Computed values

Calculations on portlandite slaked lime with r²SCAN+U, scaled to measurement yield a r2SCAN+U-derived photon energy of Mn(II) emission of 1.69 eV.
Calculations on calcite (calcium carbonate) with r²SCAN+U, scaled to measurement yield a r2SCAN+U-derived photon energy of Mn(II) emission of 1.97 eV.